r²SCAN run on Ti₂NiB₂ in Cmmm, No. 65 finished: interband part of Im ε(ω) at a photon energy of 3 eV = 17, interband part of Im ε(ω) at a photon energy of 5 eV = 10
r²SCAN run on CuTiS3 in Pnma finished: interband part of Im ε(ω) at a photon energy of 3 eV = 6.2, interband part of Im ε(ω) at a photon energy of 5 eV = 5.7
r²SCAN run on Mg4PdGa in C2/c finished: interband part of Im ε(ω) at a photon energy of 0.5 eV = 122, interband part of Im ε(ω) at a photon energy of 0.75 eV = 75, interband part of Im ε(ω) at a photon energy of 1 eV = 57, interband part of Im ε(ω) at a photon energy of 1.25 eV = 39, interband part of Im ε(ω) at a photon energy of 1.5 eV = 27, interband part of Im ε(ω) at a photon energy of 2 eV = 17
r²SCAN run on Mg₃Rh₂IrSn₃ in P6̄2m, No. 189 finished: interband part of Im ε(ω) at a photon energy of 0.5 eV = 44, interband part of Im ε(ω) at a photon energy of 0.75 eV = 46, interband part of Im ε(ω) at a photon energy of 1 eV = 30, interband part of Im ε(ω) at a photon energy of 1.25 eV = 21, interband part of Im ε(ω) at a photon energy of 1.5 eV = 21, interband part of Im ε(ω) at a photon energy of 2 eV = 15
r²SCAN run on RhTi3S6 in R-3 finished: interband part of Im ε(ω) at a photon energy of 0.5 eV = 54, interband part of Im ε(ω) at a photon energy of 0.75 eV = 34, interband part of Im ε(ω) at a photon energy of 1 eV = 18, interband part of Im ε(ω) at a photon energy of 1.25 eV = 13, interband part of Im ε(ω) at a photon energy of 1.5 eV = 9.3, interband part of Im ε(ω) at a photon energy of 2 eV = 12
r²SCAN+rVV10 run on NiSbTe3 in C2/m finished: interband part of Im ε(ω) at a photon energy of 0.5 eV = 57, interband part of Im ε(ω) at a photon energy of 0.75 eV = 44, interband part of Im ε(ω) at a photon energy of 1 eV = 37, interband part of Im ε(ω) at a photon energy of 1.25 eV = 31, interband part of Im ε(ω) at a photon energy of 1.5 eV = 31, interband part of Im ε(ω) at a photon energy of 2 eV = 24
r²SCAN run on Mg2Zn in P-62m finished: interband part of Im ε(ω) at a photon energy of 0.5 eV = 133, interband part of Im ε(ω) at a photon energy of 0.75 eV = 78, interband part of Im ε(ω) at a photon energy of 1 eV = 58, interband part of Im ε(ω) at a photon energy of 1.25 eV = 69, interband part of Im ε(ω) at a photon energy of 1.5 eV = 63, interband part of Im ε(ω) at a photon energy of 2 eV = 20
r²SCAN run on Sr₆CuAg₂ in C2/m, No. 12 finished: interband part of Im ε(ω) at a photon energy of 3 eV = 3.0, interband part of Im ε(ω) at a photon energy of 5 eV = 2.0
r²SCAN run on CaIrZnSi₂ in I4̄m2, No. 119 finished: interband part of Im ε(ω) at a photon energy of 0.5 eV = 57, interband part of Im ε(ω) at a photon energy of 0.75 eV = 39, interband part of Im ε(ω) at a photon energy of 1 eV = 31, interband part of Im ε(ω) at a photon energy of 1.25 eV = 24, interband part of Im ε(ω) at a photon energy of 1.5 eV = 17, interband part of Im ε(ω) at a photon energy of 2 eV = 9.7
r²SCAN run on CuAu3 in I4/mmm finished: interband part of Im ε(ω) at a photon energy of 3 eV = 7.9, interband part of Im ε(ω) at a photon energy of 5 eV = 4.6
r²SCAN run on Ni4PdAl5 in P4/mmm finished: interband part of Im ε(ω) at a photon energy of 0.5 eV = 26, interband part of Im ε(ω) at a photon energy of 0.75 eV = 6.8, interband part of Im ε(ω) at a photon energy of 1 eV = 3.6, interband part of Im ε(ω) at a photon energy of 1.25 eV = 3.2, interband part of Im ε(ω) at a photon energy of 1.5 eV = 3.8, interband part of Im ε(ω) at a photon energy of 2 eV = 5.3
r²SCAN run on LaScIr₄ in F4̄3m, No. 216 finished: interband part of Im ε(ω) at a photon energy of 0.5 eV = 98, interband part of Im ε(ω) at a photon energy of 0.75 eV = 78, interband part of Im ε(ω) at a photon energy of 1 eV = 64, interband part of Im ε(ω) at a photon energy of 1.25 eV = 50, interband part of Im ε(ω) at a photon energy of 1.5 eV = 45, interband part of Im ε(ω) at a photon energy of 2 eV = 35
r²SCAN run on TiIr₆Zn₅ in Immm, No. 71 finished: interband part of Im ε(ω) at a photon energy of 0.5 eV = 87, interband part of Im ε(ω) at a photon energy of 0.75 eV = 44, interband part of Im ε(ω) at a photon energy of 1 eV = 23, interband part of Im ε(ω) at a photon energy of 1.25 eV = 16, interband part of Im ε(ω) at a photon energy of 1.5 eV = 14, interband part of Im ε(ω) at a photon energy of 2 eV = 18
r²SCAN run on ZrTa4Mo5 in P4/mmm finished: interband part of Im ε(ω) at a photon energy of 3 eV = 19, interband part of Im ε(ω) at a photon energy of 5 eV = 16
r²SCAN run on BaRhAsF in P4/nmm, No. 129 finished: interband part of Im ε(ω) at a photon energy of 0.5 eV = 6.3, interband part of Im ε(ω) at a photon energy of 0.75 eV = 8.9, interband part of Im ε(ω) at a photon energy of 1 eV = 4.8, interband part of Im ε(ω) at a photon energy of 1.25 eV = 2.3, interband part of Im ε(ω) at a photon energy of 1.5 eV = 1.9, interband part of Im ε(ω) at a photon energy of 2 eV = 7.1
r²SCAN run on YCuGe in P63/mmc finished: interband part of Im ε(ω) at a photon energy of 3 eV = 8.5, interband part of Im ε(ω) at a photon energy of 5 eV = 9.6
r²SCAN run on CaYZn₁₀ in Pmmm, No. 47 finished: interband part of Im ε(ω) at a photon energy of 3 eV = 19, interband part of Im ε(ω) at a photon energy of 5 eV = 6.1
r²SCAN run on YGa₃ in P6₃/mmc, No. 194 finished: interband part of Im ε(ω) at a photon energy of 3 eV = 17, interband part of Im ε(ω) at a photon energy of 5 eV = 8.9
r²SCAN run on CuAu₄ in I4/mmm, No. 139 finished: interband part of Im ε(ω) at a photon energy of 3 eV = 7.1, interband part of Im ε(ω) at a photon energy of 5 eV = 4.9
r²SCAN run on La3Ga4Cl in I4/mcm finished: interband part of Im ε(ω) at a photon energy of 3 eV = 13, interband part of Im ε(ω) at a photon energy of 5 eV = 8.4
r²SCAN run on RuInSn₂ in Cmcm, No. 63 finished: interband part of Im ε(ω) at a photon energy of 0.5 eV = 25, interband part of Im ε(ω) at a photon energy of 0.75 eV = 21, interband part of Im ε(ω) at a photon energy of 1 eV = 25, interband part of Im ε(ω) at a photon energy of 1.25 eV = 21, interband part of Im ε(ω) at a photon energy of 1.5 eV = 22, interband part of Im ε(ω) at a photon energy of 2 eV = 22
r²SCAN run on MgHf₂Zn₂ in P4/mbm, No. 127 finished: interband part of Im ε(ω) at a photon energy of 3 eV = 9.9, interband part of Im ε(ω) at a photon energy of 5 eV = 6.2
r²SCAN run on Mg₃Au₄In in P4/mmm, No. 123 finished: interband part of Im ε(ω) at a photon energy of 0.5 eV = 79, interband part of Im ε(ω) at a photon energy of 0.75 eV = 44, interband part of Im ε(ω) at a photon energy of 1 eV = 30, interband part of Im ε(ω) at a photon energy of 1.25 eV = 36, interband part of Im ε(ω) at a photon energy of 1.5 eV = 39, interband part of Im ε(ω) at a photon energy of 2 eV = 16
r²SCAN run on ordered Ba₀.₅Ca₀.₅Ag₅ in Pmmm, No. 47 finished: interband part of Im ε(ω) at a photon energy of 3 eV = 2.2, interband part of Im ε(ω) at a photon energy of 5 eV = 4.3
r²SCAN run on BaMg₂AgAu in I4mm, No. 107 finished: interband part of Im ε(ω) at a photon energy of 3 eV = 3.7, interband part of Im ε(ω) at a photon energy of 5 eV = 4.3
r²SCAN run on ZrPd4Pt3 in Immm finished: interband part of Im ε(ω) at a photon energy of 3 eV = 16, interband part of Im ε(ω) at a photon energy of 5 eV = 7.7
r²SCAN run on Mg5Ir4Sn in C2/m finished: interband part of Im ε(ω) at a photon energy of 3 eV = 9.8, interband part of Im ε(ω) at a photon energy of 5 eV = 7.8
r²SCAN run on Sc₃CoSn in P6₃/mmc, No. 194 finished: interband part of Im ε(ω) at a photon energy of 3 eV = 18, interband part of Im ε(ω) at a photon energy of 5 eV = 8.5
r²SCAN run on ScPd₄Au₃ in I4/mmm, No. 139 finished: interband part of Im ε(ω) at a photon energy of 0.5 eV = 50, interband part of Im ε(ω) at a photon energy of 0.75 eV = 67, interband part of Im ε(ω) at a photon energy of 1 eV = 47, interband part of Im ε(ω) at a photon energy of 1.25 eV = 34, interband part of Im ε(ω) at a photon energy of 1.5 eV = 34, interband part of Im ε(ω) at a photon energy of 2 eV = 24
r²SCAN run on Ti₂VFe₃ in P4/mmm, No. 123 finished: interband part of Im ε(ω) at a photon energy of 0.5 eV = 37, interband part of Im ε(ω) at a photon energy of 0.75 eV = 35, interband part of Im ε(ω) at a photon energy of 1 eV = 31, interband part of Im ε(ω) at a photon energy of 1.25 eV = 26, interband part of Im ε(ω) at a photon energy of 1.5 eV = 22, interband part of Im ε(ω) at a photon energy of 2 eV = 19
r²SCAN run on Sr₂Pt₅Si₃ in Ibam, No. 72 finished: interband part of Im ε(ω) at a photon energy of 3 eV = 9.1, interband part of Im ε(ω) at a photon energy of 5 eV = 5.3
r²SCAN+rVV10 run on La₄CoPdI₂ in P2/m, No. 10 finished: interband part of Im ε(ω) at a photon energy of 3 eV = 9.0, interband part of Im ε(ω) at a photon energy of 5 eV = 6.9